Cr3BO6 (Pnma), temp. 600 K by r2SCAN+U → frequency at which the normalised accumulated lattice thermal conductivity reaches 50% 107 cm⁻¹, frequency at which the normalised accumulated lattice thermal conductivity reaches 90% 210 cm⁻¹
Ca2RhSnO6 (P21/c), at 600 K by DFT (r2SCAN) → frequency at which the normalised accumulated lattice thermal conductivity reaches 50% 81 cm⁻¹, frequency at which the normalised accumulated lattice thermal conductivity reaches 90% 219 cm⁻¹
PtPdTeO6 (P-31c), temp. 300 K by DFT (r2SCAN) → frequency at which the normalised accumulated lattice thermal conductivity reaches 50% 66 cm⁻¹, frequency at which the normalised accumulated lattice thermal conductivity reaches 90% 146 cm⁻¹
BFO (BiFeO3) (C2/c), temp. 300 K by r2SCAN+U → frequency at which the normalised accumulated lattice thermal conductivity reaches 50% 50 cm⁻¹, frequency at which the normalised accumulated lattice thermal conductivity reaches 90% 268 cm⁻¹
HfTi2Pt4Sb4 (I-42m), at 600 K by DFT (r2SCAN) → frequency at which the normalised accumulated lattice thermal conductivity reaches 50% 41 cm⁻¹, frequency at which the normalised accumulated lattice thermal conductivity reaches 90% 82 cm⁻¹
Sn2PdBa3O9 (P-3m1), temp. 300 K by DFT (r2SCAN) → frequency at which the normalised accumulated lattice thermal conductivity reaches 50% 86 cm⁻¹, frequency at which the normalised accumulated lattice thermal conductivity reaches 90% 331 cm⁻¹
ZnCdMg30O32 (P4/mmm), temp. 600 K by DFT (r2SCAN) → frequency at which the normalised accumulated lattice thermal conductivity reaches 50% 67 cm⁻¹, frequency at which the normalised accumulated lattice thermal conductivity reaches 90% 299 cm⁻¹
Ag3K3As2 (R-3m), temp. 300 K by r2SCAN+rVV10 → frequency at which the normalised accumulated lattice thermal conductivity reaches 50% 34 cm⁻¹, frequency at which the normalised accumulated lattice thermal conductivity reaches 90% 118 cm⁻¹
ScRb2Si4O10F (I4/m), temp. 300 K by DFT (r2SCAN) → frequency at which the normalised accumulated lattice thermal conductivity reaches 90% 403 cm⁻¹
Li2KAs (Pmmn), temp. 300 K by DFT (r2SCAN) → frequency at which the normalised accumulated lattice thermal conductivity reaches 50% 54 cm⁻¹, frequency at which the normalised accumulated lattice thermal conductivity reaches 90% 127 cm⁻¹
SrMnPtO6 (P312), at 600 K by DFT (r2SCAN) → frequency at which the normalised accumulated lattice thermal conductivity reaches 50% 65 cm⁻¹, frequency at which the normalised accumulated lattice thermal conductivity reaches 90% 192 cm⁻¹
Nb2MnS6 (C2/m), temp. 600 K by r2SCAN+rVV10 → frequency at which the normalised accumulated lattice thermal conductivity reaches 50% 60 cm⁻¹, frequency at which the normalised accumulated lattice thermal conductivity reaches 90% 161 cm⁻¹